Al2SiTe (I-42d), temperature: 300 | GGA-PBEsol | lattice thermal conductivity in its best direction at 300 K by the Boltzmann equation in PBEsol 14.19 W/(m K) | mean lattice thermal conductivity with one isotope of each element at 300 K by the Boltzmann equation in PBEsol 13.99 W/(m K) | share of the heat-carrying phonons' scattering that is by four-phonon collisions at 300 K by the Boltzmann equation in PBEsol 10.5 % | free path beyond which half of the heat is carried at 300 K by the Boltzmann equation in PBEsol 212.5 nm | lattice thermal conductivity along a at 300 K by the Boltzmann equation in PBEsol 14.19 W/(m K) | lattice thermal conductivity along b at 300 K by the Boltzmann equation in PBEsol 14.19 W/(m K)
BaBi2O6 (P-31m), 300 K | r²SCAN | median free path (heat carriers) 22 nm | median speed (heat carriers) 1.9 km/s | median lifetime (heat carriers) 13 ps
Sr4Ti3O10 (I4/mmm), holes | r²SCAN + SOC | Seebeck coefficient at 300 K (doping 1e+18 per cm³) 689 μV/K | Seebeck coefficient at 300 K (doping 1e+19 per cm³) 492 μV/K | Seebeck coefficient at 300 K (doping 1e+20 per cm³) 304 μV/K | Seebeck coefficient at 300 K (doping 1e+21 per cm³) 154 μV/K
Mg3ZrRh4 (R-3m) | r²SCAN | shear modulus 66.6 GPa | Young's modulus 173 GPa | Poisson ratio 0.30 | density 7.73 g/cm³ | hydrostatic bulk modulus 142 GPa | universal anisotropy index 0.07
Li3AgS2 (Ibam) | r²SCAN+rVV10 | net moment 0.00 μB per atom
Sb3Ga3N5As (P3m1), biaxial ε_∥ = -0.5%, (0001) plane | r²SCAN+rVV10 | calculated band gap 0.00 eV
monoclinic zirconia, B(Zr) | DD-RSH-CAM | zero phonon line (electron capture at charge 0) 4.52 eV | relaxation energy (electron capture at charge 0) 1.55 eV | mean phonon energy (electron capture at charge 0) 61 meV | lower bound on the Huang Rhys factor (electron capture at charge 0) 25.4 | classical barrier to nonradiative capture (electron capture at charge 0) 1.41 eV | emission peak if radiative (electron capture at charge 0) 2.96 eV
Sc5Al3 (C2/m) | r²SCAN | magnetisation 0.019 T | spin polarisation at Fermi level 3 %
K3SrNi2F9 (P-3m1) | r²SCAN+U | energy of formation -2.98 eV per atom
Mg2ZnP2 (P3m1) | HISS+SOC | calculated band gap 1.96 eV
TiPdNi4 (F-43m) | r²SCAN | volume 12.0 Å³ per atom
LiTlTcBr6 (P-31c) | r²SCAN+rVV10 | mean Bader basin volume (Li) 3.8 Å³ | mean Bader basin volume (Tl) 31.8 Å³ | mean Bader basin volume (Tc) 13.9 Å³ | mean Bader basin volume (Br) 37.0 Å³
SnSb3 (R3m) | r²SCAN+rVV10 | density 6.79 g/cm³ | energy above competing phases 29 meV/atom | cohesive energy 2.94 eV/atom | states at Fermi level 0.47 per eV per atom
Li3CrV4O8 (C2/m) | r²SCAN+U | electron mass (at 27° from the normal to the bc plane) 0.36 m_e | electron mass (along b) 0.85 m_e | electron mass (at 8° from [10−1]) 1.2 m_e
MgHfZrPd (P4mm) | PET-OMat-S (machine-learned potential) | shear modulus (Hill average) 35.26 GPa | Young's modulus (Hill average) 91.84 GPa | elastic constant C11 135.4 GPa | elastic constant C12 58.16 GPa | elastic constant C13 67.64 GPa | elastic constant C33 74.98 GPa
Ba3CaLa2Nb2O12 (Pm) | HSE | volume 15.6 Å³ per atom